Simulation summary

PET-OMat-S (machine-learned potential) gives cubic Ru$_2$AlSi in Fm$\bar{3}$m, #225 (+0.5% [110] uniaxial strain) a min. optical phonon freq. at Γ (imag. as negative) of 184.1 1/cm.
r2SCAN+rVV10 with HSE06 band edges gives P$\bar{3}$m1 HfS$_2$(0001) contacted by Fm$\bar{3}$m ThSe(100) (remark: this method failed a lab check: a barrier's change between two metals on one substrate) an n-type Schottky barrier of 0.236 eV and a p-type Schottky barrier of 1.61 eV.
r2SCAN gives tetragonal HfNiRh$_4$Zn$_2$ in P4/mmm, #123 a shear modulus of elasticity of 89.8 GPa, a Young's modulus of 235 GPa, a ν of 0.31, a ρ of 11.6 g/cm3, a bulk modulus under hydrostatic loading of 205 GPa and a universal elastic anisotropy index of 0.38.
r2SCAN predicts that TaV5C6 in C2/m has a ρ × λ (worst axis) of 13.8 ×10⁻¹⁶ Ω m².
r2SCAN+D3(BJ) gives orthorhombic silicon monosulfide in Cmc2$_1$, #36 (biaxial ε$_∥$ = +2%, (010) plane) a min. optical phonon freq. at Γ (imag. as negative) of 18.08 1/cm.
r2SCAN predicts that tetragonal La$_4$AsS$_7$ in P$\bar{4}$m2, #115 has a near-Fermi-level density of states (DOS, window half-width ≈ 0.4 eV) of 0.172 states/eV per atom, an isotropic shear modulus μ (Hill approximation) of 41.94 GPa, a VRH-averaged elastic modulus E of 107.6 GPa, an elastic tensor component C$_{11}$ of 147.8 GPa, an elastic tensor component C$_{12}$ of 62.18 GPa and an elastic tensor component C$_{13}$ of 45.28 GPa.
r2SCAN predicts that orthorhombic CaBiGaB$_2$O$_7$ in Cmm2, #35 (absolute temperature 600 K) has a phonon frequency at 50% of cumulative κ$_{lat}$ (grain size 100 nm) of 69 1/cm and a phonon frequency at 90% of cumulative κ$_{lat}$ (grain size 100 nm) of 435 1/cm.
r2SCAN predicts that monoclinic La$_6$Ir$_3$Au$_2$(001) surface in C2/m, #12 (2 Au termination above 3 La) has a work function φ of 3.9 eV.
r2SCAN predicts that GaIr3O8 in Immm has a compression modulus of 271 GPa.
r2SCAN gives the (112) surface of RbScSiO4 in I-4 a surface formation energy of 1.1 J/m^2.
r2SCAN gives BaMg2Sn2 in P4/nmm an intensity reflection coefficient at 450 nm of 56 %, an intensity reflection coefficient at 550 nm of 49 %, an intensity reflection coefficient at 633 nm of 42 % and an intensity reflection coefficient at 650 nm of 41 %.
r2SCAN+rVV10 predicts that Immm V3B4(112) on Im-3m W(110) has a W$_{sep}$ of 5.73 J/m^2, a d$_{min}$ (film–substrate) of 2.17 Å and a contact potential of -0.214 eV.
PET-OMAD-S (machine-learned potential) predicts that orthorhombic CsRbPdSe$_2$ in Imm2, #44 has a V/N of 30 A^3/atom.
r2SCAN+rVV10 gives Sr3Sc2Bi4 in C2/m a computed band gap of 0.5 eV.
r2SCAN+U+rVV10 predicts that triclinic CuPdF$_5$ in P1, #1 has a magnetization M of 0.0 μB/atom.
r2SCAN with HSE06 band edges gives a Co vacancy defect (Vac_Co) in Co1 La3 O6 S3 W1 in P63/m (in the growth that favours it most) an E$_f$(q = +1, E$_F$ = E$_{VBM}$) of 0.28 eV, an E$_f$(q = -1, E$_F$ = E$_{VBM}$) of 1.68 eV and an E$_f$(q = -3, E$_F$ = E$_{VBM}$) of 3.53 eV.
r2SCAN predicts that orthorhombic Ni$_2$S in Cmc2$_1$, #36 has a Re(ε) at 633 nm of 4.8 and an imaginary permittivity ε″ at 633 nm of 18.
r2SCAN predicts that trigonal NaVIO$_6$ in P312, #149 has a V spin moment magnitude (with SOC) of 0.72 μB.
SevenNet-0 (machine-learned potential) predicts that trigonal La$_2$CN$_2$O$_2$ in P$\bar{3}$m1, #164 has an E$_{form}$ of -2.2 eV atom⁻¹.
r2SCAN gives τ-boride Ti$_3$Co$_{20}$B$_6$ an α$_V$/3 at 300 K of 9.2 ppm/°C, a mean coefficient of linear thermal expansion from 300 to 1000 K of 10.3 ppm/°C, a fully quasi-harmonic thermal expansion coefficient at 300 K of 9.6 ppm/°C, a mode-averaged Grüneisen parameter ⟨γ⟩ at T = 300 K of 1.71, a (∂P/∂T)_V at 300 K of 6.2 MPa/K and a zero-point volume expansion of 0.68 % of volume.
In experiments on TiO2 (anatase, I41/amd), the band gap is 3.2 eV. HSE06 predicts that TiO2 in Pmmn has a computed band gap of 4.8 eV.
r2SCAN+rVV10 predicts that monoclinic SrCe$_2$PuAs$_4$ in P2/m, #10 has an As 4p contribution to N(E$_F$) in states per eV per As atom of 0.010.
r2SCAN + spin-orbit coupling gives monoclinic NbSe$_2$Br$_2$ in C2/m, #12 (remark: The undoped crystal's own electrons and holes change the coefficient by 10 μV/K or more up to 10¹⁹ per cm³ at 900 K, and the second set's often at heavier doping and lower temperature too. Those values, of which some even have their sign reversed, hang on the gap, and on giving electrons and holes the same relaxation time. r2SCAN usually makes a gap too narrow. HSE06 gives these bands a gap of 1.73 eV) a ratio of electrical conductivity to relaxation time at 600 K without doping of 0.00077 ×10¹⁸ per Ω m s and a ratio of electrical conductivity to relaxation time at 900 K without doping of 0.036 ×10¹⁸ per Ω m s.
r2SCAN gives orthorhombic Na$_2$MgCl$_4$ in Pbam, #55 a mean net atomic charge of Na from Bader analysis of 0.89 e, a mean net atomic charge of Mg from Bader analysis of 1.74 e and a mean net atomic charge of Cl from Bader analysis of -0.88 e.
r2SCAN+rVV10 predicts that monoclinic GdAt$_2$Cl in C2/m, #12 has a mean net atomic charge of Gd from Bader analysis of 1.90 e, a mean net atomic charge of At from Bader analysis of -0.59 e and a mean net atomic charge of Cl from Bader analysis of -0.72 e.
r2SCAN+rVV10 predicts that rhombohedral Rb$_2$PbZnI$_6$ in R3, #146 has a Pb-site V$_{zz}$ of 0.60 ×10²¹ V/m², an EFG asymmetry (Pb) of 0.00, a Zn-site V$_{zz}$ of 11.4 ×10²¹ V/m², an EFG asymmetry (Zn) of 0.00, a Zn quadrupolar coupling constant C$_Q$ (absolute value) of 33.7 MHz and a highest NQR transition frequency for Zn of 10.1 MHz.
r2SCAN+rVV10 gives MgAlPO in Pca21 a magnetization M of 0.0 μB/atom.
r2SCAN gives MgWN2 in R3m a compression modulus of 274 GPa.
r2SCAN+rVV10 with HSE06 band edges gives the Va$_{\mathrm{Ba}}$ defect in orthorhombic BaMgTe$_2$ in Pnma, #62 (in the growth regime where the defect forms most readily) (remark: further charges may be stable) an E$_f$(q = +2, E$_F$ = E$_{VBM}$) of 0.33 eV, an E$_f$(q = 0, E$_F$ = E$_{VBM}$) of 1.02 eV, an E$_f$(q = -1, E$_F$ = E$_{VBM}$) of 1.57 eV and an E$_f$(q = -2, E$_F$ = E$_{VBM}$) of 2.29 eV.
r2SCAN gives cubic ScRhIrGa in F$\bar{4}$3m, #216 a wavelength at the reflectance minimum of 410 nm and a dip reflectance of 37 %.
r2SCAN+rVV10 predicts that monoclinic Cs$_2$MgU$_2$Te$_6$ in C2/m, #12 has a U 6d contribution to N(E$_F$) in states per eV per U atom of 0.048, a U 5f contribution to N(E$_F$) in states per eV per U atom of 0.70, a Te 5s contribution to N(E$_F$) in states per eV per Te atom of 0.003 and a Te 5p contribution to N(E$_F$) in states per eV per Te atom of 0.044.
r2SCAN+rVV10 with HSE06 band edges gives Cmcm Gd3NbO7(010) on Pna21 CdP2(100) (remark: 4f levels left out) a valence band offset of Gd$_3$NbO$_7$ with respect to CdP$_2$ of -1.78 eV and a conduction band offset of Gd$_3$NbO$_7$ with respect to CdP$_2$ of 0.359 eV.